AlFeMgO₄ in P4₁22 by r2SCAN+U → calculated minimum direct band gap 2.53 eV
Mn₂CrK₃P₃ in Cmme by HSE06 → calculated minimum direct band gap 1.07 eV
SbBrCl₂ in Pnma by HSE06+D3 → calculated minimum direct band gap 4.39 eV, ρ 3.86 g/cm³, energy above the lowest-energy combination of other phases 5 meV per atom
AgNaRbAs in P2₁/m by HSE06 → calculated minimum direct band gap 1.75 eV, calculated Eg^SOC 1.32 eV